{"compound": "beta-gallium monoselenide", "space_group": "No. 194", "system": "S substitutional on Se, under the most favorable growth conditions for the defect", "method": "r2SCAN+rVV10 with HSE06 band edges", "ΔH_f (E_F = E_VBM + E_g/2) [eV]": 0.05}
{"compound": "HfRu6Ga5", "space_group": "Cmmm", "method": "r²SCAN", "unscreened free-carrier plasma energy ħω_p [eV]": 4.53, "minimum unscreened plasma energy over polarizations [eV]": 4.09, "energy of the lowest plasmon mode [eV]": 20.99, "solar-weighted absorptance of an optically thick sample [%]": 45, "visible light transmittance of a 10 nm film [%]": 34, "width of the energy range where the principal components of Re ε differ in sign [eV]": 0.00}
{"compound": "chalcopyrite silver gallium ditelluride", "system": "uniaxially strained by -1.5% along [110]", "method": "HSE", "length of lattice vector a [Å]": 6.332, "c [Å]": 12.26, "ρ [g/cm^3]": 5.850, "average nearest-neighbor distance [Å]": 2.674, "shortest center-to-vertex distance in the Te coordination polyhedron [Å]": 2.637, "first-shell Te bond distance (max.) [Å]": 2.794, "experiment": "unstrained AgGaTe2 (chalcopyrite, I-42d): a = 6.301, c = 11.96 Å (298 K), density 6.05 g/cm³ (X-ray)"}
{"compound": "TiTaNb3", "space_group": "C2/m", "method": "r²SCAN", "perceptual lightness L*": 76, "CIELAB a*": 3, "CIELAB b*": -1, "CIELAB chroma C*": 3}
{"compound": "Th2N2Te", "space_group": "No. 139", "method": "r2SCAN with spin–orbit coupling", "thermoelectric power of the undoped crystal parallel to the a axis at 900 K [uV/K]": 587, "intrinsic c-axis thermopower at 900 K [uV/K]": 814}
{"compound": "Mn2CaAs2", "space_group": "No. 164", "method": "r2SCAN and HSE06", "frequency of the highest polar LO mode [cm^-1]": 265}
{"compound": "FeSrGe3", "space_group": "No. 107", "method": "r²SCAN", "remark": "With all its spins parallel, the crystal lies 9.8 meV per spin above this order in r2SCAN, which is far less than in the model. So its spins don't follow the model, and none of these values can be relied on", "T_N [K]": 270, "magnetic ordering temperature in the mean-field approximation [K]": 312, "Weiss temperature [K]": -219, "spin-wave bandwidth [meV]": 88, "largest spin-wave velocity [km s⁻¹]": 48, "minimum magnon velocity v_min [km s⁻¹]": 38}
{"compound": "HfTa3Ga2", "space_group": "P-6m2", "system": "spin-orbit: if heavy", "method": "the Boltzmann equation for a metal (r2SCAN, scaled by Ziman's formula, with PBEsol's spin-orbit correction)", "electrical resistivity due to phonon scattering at 77 K in the Ziman approximation, using r2SCAN with any correction for spin-orbit interaction [μΩ cm]": 10.64}